{"formula": "tetrafluorobenzene (C₆H₂F₄)", "sg": "C2/c, #15", "xc": "r²SCAN+rVV10", "average Bader volume of C [Å3]": 8.9, "average Bader volume of H [Å3]": 6.0, "average Bader volume of F [Å3]": 15.1}
{"formula": "AgMg₃Sc₂", "sg": "Pmm2, #25", "xc": "r²SCAN", "average Bader volume of Sc [Å3]": 17.3, "average Bader volume of Mg [Å3]": 14.2, "average Bader volume of Ag [Å3]": 37.9}
{"formula": "Cu₆InO₈", "sg": "Fm3̄m, #225", "xc": "r²SCAN", "average Bader volume of Cu [Å3]": 14.0, "average Bader volume of In [Å3]": 10.9, "average Bader volume of O [Å3]": 11.5}
{"formula": "BiGdI₂O₂", "sg": "P4mm, #99", "xc": "r²SCAN+rVV10", "average Bader volume of Gd [Å3]": 15.9, "average Bader volume of Bi [Å3]": 19.3, "average Bader volume of O [Å3]": 12.6, "average Bader volume of I [Å3]": 42.6}
{"formula": "C₁₆H₁₃ClO₃", "sg": "P1̄, #2", "xc": "r²SCAN+rVV10", "average Bader volume of C [Å3]": 9.7, "average Bader volume of H [Å3]": 6.4, "average Bader volume of O [Å3]": 15.2, "average Bader volume of Cl [Å3]": 31.2}
{"formula": "AsCo₂Ge", "sg": "P2₁/c, #14", "xc": "r²SCAN", "average Bader volume of Co [Å3]": 11.1, "average Bader volume of Ge [Å3]": 14.3, "average Bader volume of As [Å3]": 15.3}
{"formula": "FN₂Ti₂", "sg": "I4/mmm, #139", "xc": "r²SCAN", "average Bader volume of Ti [Å3]": 7.4, "average Bader volume of N [Å3]": 12.4, "average Bader volume of F [Å3]": 12.9}
{"formula": "AlCoY₄", "sg": "F4̄3m, #216", "xc": "r²SCAN", "average Bader volume of Y [Å3]": 20.8, "average Bader volume of Co [Å3]": 30.9, "average Bader volume of Al [Å3]": 32.5}
{"formula": "Na₃NpPb₂Se₆", "sg": "C2/m, #12", "xc": "r²SCAN+rVV10", "average Bader volume of Na [Å3]": 9.7, "average Bader volume of Pb [Å3]": 24.4, "average Bader volume of Np [Å3]": 20.1, "average Bader volume of Se [Å3]": 36.6}
{"formula": "germanium(II) telluride (GeTe)", "sg": "Pnma, #62", "xc": "r²SCAN+rVV10", "average Bader volume of Ge [Å3]": 22.7, "average Bader volume of Te [Å3]": 34.0}
{"formula": "C₉H₇AgN₂", "sg": "P2₁, #4", "xc": "r²SCAN+rVV10", "average Bader volume of Ag [Å3]": 23.2, "average Bader volume of C [Å3]": 10.6, "average Bader volume of N [Å3]": 12.3, "average Bader volume of H [Å3]": 6.6}
{"formula": "aramayoite (Ag₃BiS₆Sb₂)", "xc": "r²SCAN", "average Bader volume of Ag [Å3]": 20.9, "average Bader volume of Bi [Å3]": 22.6, "average Bader volume of Sb [Å3]": 22.5, "average Bader volume of S [Å3]": 24.9}
{"formula": "O₆Sr₂TaW", "sg": "Fm3̄m, #225", "xc": "r²SCAN+U", "average Bader volume of Sr [Å3]": 16.6, "average Bader volume of W [Å3]": 12.0, "average Bader volume of Ta [Å3]": 8.8, "average Bader volume of O [Å3]": 13.1}
{"formula": "AgCaGeSr", "sg": "F4̄3m, #216", "xc": "r²SCAN", "average Bader volume of Sr [Å3]": 19.4, "average Bader volume of Ca [Å3]": 15.3, "average Bader volume of Ag [Å3]": 31.9, "average Bader volume of Ge [Å3]": 38.5}
{"formula": "MoNi₆Ta", "sg": "Pmm2, #25", "xc": "r²SCAN", "average Bader volume of Ta [Å3]": 12.4, "average Bader volume of Mo [Å3]": 13.0, "average Bader volume of Ni [Å3]": 11.4}
{"formula": "Cs₂O₁₂TiW₃", "sg": "R3̄m, #166", "xc": "r²SCAN", "average Bader volume of Cs [Å3]": 35.6, "average Bader volume of Ti [Å3]": 6.8, "average Bader volume of W [Å3]": 8.6, "average Bader volume of O [Å3]": 13.9}
{"formula": "BLaNi₂", "sg": "P6₂22, #180", "xc": "r²SCAN", "average Bader volume of La [Å3]": 19.3, "average Bader volume of Ni [Å3]": 13.6, "average Bader volume of B [Å3]": 11.0}
{"formula": "F₆Mn₃O₂", "sg": "Pc, #7", "xc": "r²SCAN+U", "average Bader volume of Mn [Å3]": 7.3, "average Bader volume of O [Å3]": 12.4, "average Bader volume of F [Å3]": 13.0}
{"formula": "MgAgIn2", "sg": "I4/mmm", "xc": "r²SCAN", "average Bader volume of Mg [Å3]": 7.2, "average Bader volume of Ag [Å3]": 24.0, "average Bader volume of In [Å3]": 27.5}
{"formula": "Sr3Au8Bi", "sg": "R3m", "xc": "r²SCAN", "average Bader volume of Sr [Å3]": 18.2, "average Bader volume of Au [Å3]": 23.4, "average Bader volume of Bi [Å3]": 29.4}
{"formula": "Ag₂CeCl₈Cu", "sg": "P1̄, #2", "xc": "r²SCAN+U+rVV10", "average Bader volume of Ag [Å3]": 18.4, "average Bader volume of Ce [Å3]": 17.9, "average Bader volume of Cu [Å3]": 11.2, "average Bader volume of Cl [Å3]": 27.9}
{"formula": "WO3", "sg": "P-421m", "xc": "r²SCAN", "average Bader volume of W [Å3]": 9.0, "average Bader volume of O [Å3]": 14.9}
{"formula": "NpPbS₄Tl₂", "sg": "P2/m, #10", "xc": "r²SCAN+rVV10", "average Bader volume of Tl [Å3]": 30.4, "average Bader volume of Pb [Å3]": 24.1, "average Bader volume of Np [Å3]": 19.6, "average Bader volume of S [Å3]": 28.2}
{"formula": "Fe₂SbY₆", "sg": "Immm, #71", "xc": "r²SCAN", "average Bader volume of Y [Å3]": 22.3, "average Bader volume of Fe [Å3]": 29.2, "average Bader volume of Sb [Å3]": 46.0}
{"formula": "CaLa₂Ni", "sg": "Cmcm, #63", "xc": "r²SCAN", "average Bader volume of Ca [Å3]": 19.3, "average Bader volume of La [Å3]": 34.3, "average Bader volume of Ni [Å3]": 33.1}
{"formula": "CHfSc", "sg": "Pmmn, #59", "xc": "r²SCAN", "average Bader volume of Sc [Å3]": 14.1, "average Bader volume of Hf [Å3]": 20.3, "average Bader volume of C [Å3]": 16.3}
{"formula": "AgAl₂", "sg": "P3m1, #156", "xc": "r²SCAN", "average Bader volume of Ag [Å3]": 19.9, "average Bader volume of Al [Å3]": 14.6}
{"formula": "Y3ScIn2", "sg": "Cmmm", "xc": "r²SCAN", "average Bader volume of Y [Å3]": 20.1, "average Bader volume of Sc [Å3]": 21.3, "average Bader volume of In [Å3]": 40.9}
{"formula": "Y2SiBr2", "sg": "P-3m1", "xc": "r²SCAN+rVV10", "average Bader volume of Y [Å3]": 16.0, "average Bader volume of Si [Å3]": 34.3, "average Bader volume of Br [Å3]": 38.1}
{"formula": "S₁₂Sn₅Ti₃", "sg": "Pm, #6", "xc": "r²SCAN+rVV10", "average Bader volume of Ti [Å3]": 9.0, "average Bader volume of Sn [Å3]": 21.2, "average Bader volume of S [Å3]": 25.7}
{"formula": "Ag₂ClF", "sg": "Cmce, #64", "xc": "r²SCAN", "average Bader volume of Ag [Å3]": 20.4, "average Bader volume of Cl [Å3]": 24.5, "average Bader volume of F [Å3]": 14.2}
{"formula": "Ga₂In₅Mg₂", "sg": "P1̄, #2", "xc": "r²SCAN", "average Bader volume of Mg [Å3]": 8.2, "average Bader volume of In [Å3]": 28.8, "average Bader volume of Ga [Å3]": 26.6}